Simulation summary

## SrCu3Si2 in P6/mmm
r2SCAN results
total magnetic moment: 0.00 μB per formula unit

## NdO(OH) in P2₁, #4
r2SCAN+rVV10 results
remark: 4f moments left out
total magnetic moment: 0.00 μB per formula unit

## lithium superoxide in R-3m, #166
r2SCAN results
remark: the magnetic order is undecided
total magnetic moment: 0.00 μB per formula unit

## CuFePCl in Pmm2, #25
PBE+D3(BJ) results
total magnetic moment: 0.00 μB per formula unit

## NdFe2Si2 in I4/mmm
r2SCAN results
remark: 4f moments left out
total magnetic moment: 5.09 μB per formula unit

## ThCoB₄ in I4/mmm, #139
r2SCAN results
remark: the magnetic order is undecided
total magnetic moment: 0.67 μB per formula unit

## NdMg₃ in P6₃/mmc, #194
PBE results
remark: 4f moments left out
total magnetic moment: 0.00 μB per formula unit

## CrGaF₅ in Immm, #71
LAK results
remark: other calculations of this phase find no net moment
total magnetic moment: 4.00 μB per formula unit

## Ca6MgAl2 in Immm
r2SCAN results
total magnetic moment: 0.00 μB per formula unit

## dolomite-type barium titanium borate in R-3, #148
r2SCAN+rVV10 results
total magnetic moment: 0.00 μB per formula unit

## BaSi2B2O8 in Pnma
r2SCAN results
total magnetic moment: 0.00 μB per formula unit

## ZrTaNbTe₆ in P312, #149
r2SCAN+D4 results
total magnetic moment: 0.00 μB per formula unit